DFT results

Ag4SbS4 (Cmcm) was studied in DFT-r2SCAN, where its average interband dielectric loss factor ε″ over the 800–2500 nm band equals 3.3.

Within DFT-r2SCAN, CrP (P-6m2, #187) is found to have an average interband dielectric loss factor ε″ over the 800–2500 nm band of 9.6.

ZrPtAl2 (Cmcm) was studied in DFT-r2SCAN, where its average interband dielectric loss factor ε″ over the 800–2500 nm band equals 24.

Within DFT-r2SCAN, CePdSn (Pnma, #62) is found to have an average interband dielectric loss factor ε″ over the 800–2500 nm band of 25.

Ti2Au2In (P4/mbm, #127) was studied in DFT-r2SCAN, where its average interband dielectric loss factor ε″ over the 800–2500 nm band equals 41.

Within r2SCAN+rVV10, Ba3Au3As2 (Cmcm, #63) is found to have an average interband dielectric loss factor ε″ over the 800–2500 nm band of 9.0.

Within DFT-r2SCAN, Ba2AlSn3 (Cm) is found to have an average interband dielectric loss factor ε″ over the 800–2500 nm band of 10.

Within DFT-r2SCAN, V4CoRh4 (I4/mmm) is found to have an average interband dielectric loss factor ε″ over the 800–2500 nm band of 61.

Within DFT-r2SCAN, Y2TaRu5Si2 (P4/mbm) is found to have an average interband dielectric loss factor ε″ over the 800–2500 nm band of 18.

Within DFT-r2SCAN, Mn4GaGeC2 (P-6m2, #187) is found to have an average interband dielectric loss factor ε″ over the 800–2500 nm band of 33.

Within DFT-r2SCAN, Mn2NbGa (P4/mmm) is found to have an average interband dielectric loss factor ε″ over the 800–2500 nm band of 24.

Within DFT-r2SCAN, Ba2Co2Ge2C (P-1, #2) is found to have an average interband dielectric loss factor ε″ over the 800–2500 nm band of 21.

Within DFT-r2SCAN, Ag3Au (I4/mmm, #139) is found to have an average interband dielectric loss factor ε″ over the 800–2500 nm band of 18.

Within DFT-r2SCAN, ScPd2 (Pnma, #62) is found to have an average interband dielectric loss factor ε″ over the 800–2500 nm band of 28.

Sc6SiSe5 (C2/m, #12) was studied in DFT-r2SCAN, where its average interband dielectric loss factor ε″ over the 800–2500 nm band equals 17.

Sc2Pt2Si3 (Cmcm, #63) was studied in DFT-r2SCAN, where its average interband dielectric loss factor ε″ over the 800–2500 nm band equals 24.

Within DFT-r2SCAN, Ca3TiNb3N8 (R-3m, #166) is found to have an average interband dielectric loss factor ε″ over the 800–2500 nm band of 1.5.

MgGa6 (P4/mmm) was studied in DFT-r2SCAN, where its average interband dielectric loss factor ε″ over the 800–2500 nm band equals 64.

La4Sb2AsSe (P2/m, #10) was studied in r2SCAN+rVV10, where its average interband dielectric loss factor ε″ over the 800–2500 nm band equals 1.5.

ScRhPd2 (P4/mmm, #123) was studied in DFT-r2SCAN, where its average interband dielectric loss factor ε″ over the 800–2500 nm band equals 33.

Within DFT-r2SCAN, Hf3P2 (Pnma, #62) is found to have an average interband dielectric loss factor ε″ over the 800–2500 nm band of 32.

Sr3Ga2Sn4 (C2/m, #12) was studied in DFT-r2SCAN, where its average interband dielectric loss factor ε″ over the 800–2500 nm band equals 20.

Within DFT-r2SCAN, WCo3Ni4 (I4/mmm, #139) is found to have an average interband dielectric loss factor ε″ over the 800–2500 nm band of 47.

La2Pd6SiB (R-3m) was studied in DFT-r2SCAN, where its average interband dielectric loss factor ε″ over the 800–2500 nm band equals 31.

Within DFT-r2SCAN, Sr2Zn4SnGe3 (P-4m2, #115) is found to have an average interband dielectric loss factor ε″ over the 800–2500 nm band of 17.

Within DFT-r2SCAN, Hf4InSnC2 (P-6m2, #187) is found to have an average interband dielectric loss factor ε″ over the 800–2500 nm band of 27.

Within DFT-r2SCAN, Ni3AuSi6 (R-3m) is found to have an average interband dielectric loss factor ε″ over the 800–2500 nm band of 15.

Within r2SCAN+rVV10, Pd5SbSe2 (I4/mmm, #139) is found to have an average interband dielectric loss factor ε″ over the 800–2500 nm band of 23.

Within DFT-r2SCAN, Ca2PtSi2 (P4/mbm, #127) is found to have an average interband dielectric loss factor ε″ over the 800–2500 nm band of 14.

Within DFT-r2SCAN, TiTaMnCo (P4mm) is found to have an average interband dielectric loss factor ε″ over the 800–2500 nm band of 18.

Sc3Pt3CuGe2 (P-62m, #189) was studied in DFT-r2SCAN, where its average interband dielectric loss factor ε″ over the 800–2500 nm band equals 29.

Within DFT-r2SCAN, YIrBN (P4/nmm, #129) is found to have an average interband dielectric loss factor ε″ over the 800–2500 nm band of 20.